Computed values

With DFT-PBEsol, we obtain for W2HfN2 (space group Immm, No. 71) a calculated energy gap of 0.00 eV. Calculations on UBaLiSe3 (space group P21/m, No. 11) with r2SCAN+rVV10 yield an E_form of -1.82 eV per atom. With r2SCAN+U+rVV10, we obtain for W2CuCl10 (space group P-1, No. 2) an E_form of -0.93 eV per atom. With DFT-r2SCAN, we obtain for SnNiEr (space group Pnma, No. 62) an Er 5d PDOS per atom integrated over occupied states of 2.2, a centre of gravity of the occupied Er 5d states with respect to the Fermi energy of -2.46 eV, a Ni 3d PDOS per atom integrated over occupied states of 8.9, a centre of gravity of the occupied Ni 3d states with respect to the Fermi energy of -1.75 eV, a Sn 5s PDOS per atom integrated over occupied states of 1.3 and a centre of gravity of the occupied Sn 5s states with respect to the Fermi energy of -7.96 eV. Calculations on IrScO4 (space group P21/c, No. 14) with DFT-HSE06 yield a maximum magnitude of the atomic-sphere moment μ(Ir) of 0.81 μ_B and a maximum magnitude of the atomic-sphere moment μ(O) of 0.32 μ_B. Calculations on TiFeSbO6 (space group P42nm, No. 102) with PBEsol+DMFT at 600 K with no U on the anions yield a DMFT absorption onset (α = 5 μm⁻¹) in the insulating state of 1.9 eV, an absorption coefficient at a wavelength of 633 nm from dynamical mean-field theory of 5.6 per μm, a R(633 nm) from DMFT of 20 %, an Eg (paramagnetic, DMFT optics) of 1.2 eV and a DMFT-calculated solar absorptivity of the insulator at a film thickness of 200 nm of 43 %. With HSE06+SOC, we obtain for electron carriers in BeSiAsP (space group I212121, No. 24) a highest power factor normalised by the relaxation time at 300 K of 6.2 ×10¹⁰ W/(m K² s), a highest power factor normalised by the relaxation time at 600 K of 23 ×10¹⁰ W/(m K² s) and a highest power factor normalised by the relaxation time at 900 K of 47 ×10¹⁰ W/(m K² s). Calculations on iodosodalite (Al3Na4Si3O12I) with DFT-r2SCAN yield an electron Fröhlich coupling constant of 2.92, an electron polaron binding energy of 150 meV, a polaron effective mass m*p (electron) of 0.84 m_0 and an average energy of the polar longitudinal-optic modes of 49 meV. With r2SCAN+SOC, we obtain for a substitutional titanium impurity at the rhodium site (Ti(Rh)) (12-fold site) in Al5Rh2 (space group P63/mmc, No. 194) (site fraction 1/8) a substitutional energy of 2.95 eV. Calculations on Ga2Pt4CrSc (space group P4/mmm, No. 123) with DFT-r2SCAN yield a net magnetic moment μ of 0.00 μ_B/atom. With DFT-r2SCAN, we obtain for Ga4Au3AgSr2 (space group P-4m2, No. 115) a Re εr at 633 nm wavelength of -12 and an imaginary part of the dielectric function at 633 nm of 18. Calculations on Ir2PtZn4 (space group Cmmm) with DFT-r2SCAN yield a DOS at the Fermi level of 0.37 per eV per atom.